First-principles data

## HgCdTe2 (space group Pna21), (100) surface
r2SCAN+rVV10 results
surface energy: 0.27 J/m²